DFT results

junction between zinc oxide and Mg0.25Cd0.1875Zn0.5625O, strained to Cd0.25Zn0.75O (10−10) by HSE06 + SOC -> ΔEc (Mg0.25Cd0.1875Zn0.5625O relative to ZnO) 0.0386 eV, calculated bandgap of ZnO 2.32 eV, calculated bandgap of Mg0.25Cd0.1875Zn0.5625O 2.50 eV
C22H22MnN8O6S2 [P-1] by r²SCAN+rVV10 -> zz component of the Mn electric-field-gradient tensor in its principal axis system 6.06 ×10²¹ V/m², asymmetry parameter of the electric field gradient at Mn 0.03, abs(CQ) for Mn 48.3 MHz, highest NQR transition frequency for Mn 14.5 MHz, zz component of the S electric-field-gradient tensor in its principal axis system 1.02 ×10²¹ V/m², asymmetry parameter of the electric field gradient at S 0.73
Ca3Pd2Cu7 [R-3m] by r²SCAN -> ⟨V_Bader⟩(Ca) 13.4 Å³, ⟨V_Bader⟩(Pd) 19.1 Å³, ⟨V_Bader⟩(Cu) 16.7 Å³
Th(CO3)2 [#15] by HSE06 -> calculated bandgap 6.50 eV
Bi2S2Te [#166], nanosheet, 2L by HSE06+D3 -> cleaving energy 0.23 J/m2
full-Heusler Co2FeGa(110)/orthorhombic praseodymium scandate (100) interface by r²SCAN+rVV10 -> shortest distance across the interface 1.92 angstrom, interfacial dipole 1.05 eV
RuIn3 [P42/mnm], Ge on In's site, site 4c at 0 0.5 0 by DD-RSH-CAM (remark: further charges may be stable) -> donor level (0/+) above Ev 0.37 eV, donor level (0/+) below Ec 0.00 eV
Ta10Nb [#12] by r²SCAN -> N(EF) with SOC 1.27 per eV per atom, spin-orbit-corrected cohesive energy E_coh 7.41 eV per atom
CrFe2Pd8 [#12] by r²SCAN -> occupation n_3d per Cr atom 4.8, Cr 3d-band center vs. EF (occupied states) -1.86 eV, occupation n_3d per Fe atom 6.4, Fe 3d-band center vs. EF (occupied states) -3.98 eV, occupation n_4d per Pd atom 9.3, Pd 4d-band center vs. EF (occupied states) -2.97 eV
FePdIrO6 [#163] by r²SCAN+U (remark: metallic, and in good metals electrons carry most of the heat) -> Pugh's ductility index (B/G) 2.11, longitudinal speed of sound 6.23 km s⁻¹, shear wave velocity 3.36 km s⁻¹, average sound velocity 3.75 km s⁻¹, characteristic Debye temperature Θ 511 K, κ_min 1.5 W m⁻¹ K⁻¹
zincblende GaP by PBE+D3 -> unit cell dimension a 5.446 angstrom [observed: a = 5.451 Å (zincblende, 298 K)]
Cs2GeS4 [#12] by r²SCAN+rVV10 shifted to the HSE06 gap -> refractive index for 589 nm light polarised parallel to the b-axis 1.98, index of refraction at 589 nm for light polarized 14° from the c-axis 2.04, n(589 nm) at 18° from the a axis 2.23
Hf2Ta2Pd [#139] by r²SCAN -> interband ε2 at 3 eV 14, interband ε2 at 5 eV 11
filled skutterudite YbFe4P12 by r²SCAN -> net magnetic moment μ 0.10 μB/atom
Co2NiSi3P6 [C2], at 8 GPa by PBEsol -> lowest zone-centre optic mode frequency (negative when imaginary) 55.17 1/cm
melt-quenched amorphous 42.2La2O3–19.8Al2O3–27.6ZrO2–10.3Sc2O3 (mol%) by r²SCAN+rVV10 (remark: a learned potential made the glass) -> glass-limit thermal conductivity at 300 K from Cahill's formula 0.89 W m⁻¹ K⁻¹, high-temperature amorphous limit of thermal conductivity (Cahill–Pohl) 1.0 W m⁻¹ K⁻¹, longitudinal sound velocity vl 5.22 km s⁻¹, transverse sound velocity vt 2.67 km s⁻¹
orthorhombic nickel germanide (001)/monoclinic AlGa3N4(010) [wurtzite (11-20)] interface by r²SCAN+rVV10 -> shortest distance across the interface 1.95 angstrom, interfacial dipole -0.05 eV
Pt4GaSi3 [Pm] by r²SCAN -> bare Drude plasma energy 4.55 eV, minimum unscreened ħω_p over polarizations 4.03 eV, lowest bulk plasmon energy 19.35 eV, fraction of incident sunlight absorbed by an opaque specimen 52 %, daylight transmission at 10 nm thickness 27 %, hyperbolic window width 0.00 eV
melt-quenched amorphous Si0.9Sc0.1O1.037N0.609 by r²SCAN (remark: a learned potential made the glass) -> calculated electronic band gap taking tail states into account 3.159 eV
Si5CGe4 [#119], at 6 GPa by MACE-MPA-0 (machine-learned potential) -> lowest zone-centre optic mode frequency (negative when imaginary) 72.95 1/cm
OsPdP [F-43m] by PET-OMat-S (machine-learned potential) -> K0 223 GPa
ZnBe2Se3 [#9], (33-1) surface, Se-terminated, with ZnBe2Se2 beneath, from the bulk band edges by r²SCAN -> surface ionization energy 6.10 eV
TlFeCl6 [#148] by MS0 -> largest local spin magnetic moment μ_spin 3.990 μ_B
La2Zr2O7 pyrochlore by MS2 -> unit cell dimension a 10.777 angstrom [observed: a = 10.793 Å (298 K)]
Ba2Sr4Ca3 [#12] by r²SCAN -> average partial charge on barium by Bader partitioning 0.42 e, average partial charge on strontium by Bader partitioning 0.56 e, average partial charge on calcium by Bader partitioning -1.02 e
Ti3N2O3 [#63] by r²SCAN -> lowest zone-centre optic mode frequency (negative when imaginary) 128.0 1/cm, mean high-frequency relative permittivity 7.724, n_avg (long-wavelength limit, mean over directions) 2.779
Y3RhPt2Zn2In [Amm2] by r²SCAN -> ρλ along the worst axis 22.8 ×10⁻¹⁶ Ω m²
ordered Cs0.5Rb0.5GaCl4 [#148] by r²SCAN+rVV10 -> conduction-band effective mass 0.61 mₑ
Na3NpPu2Se6 [#12] by r²SCAN+rVV10 -> Np local moment 3.71 μ_B, Pu local moment 4.84 μ_B
YGaI [#164] by HSE06 + SOC -> Seebeck coefficient Sa of the undoped material at 300 K -78 μV/K, Seebeck coefficient Sa of the undoped material at 600 K -96 μV/K, Seebeck coefficient Sa of the undoped material at 900 K -99 μV/K, c-axis Seebeck coefficient αc (undoped, T = 300 K) 43 μV/K, c-axis Seebeck coefficient αc (undoped, T = 600 K) 55 μV/K, c-axis Seebeck coefficient αc (undoped, T = 900 K) 51 μV/K
AgNi2RuO6 [#146] by r²SCAN+U -> m* of holes parallel to the (001) plane 1.9 mₑ, effective mass of holes in the c direction 1.5 mₑ
AuMnS2 [P2/c] by PBEsol+DMFT -> maximum long-time d-shell magnetic moment in the paramagnetic phase 2.963 μ_B, instantaneous d-shell moment (maximum over sites) 3.281 μ_B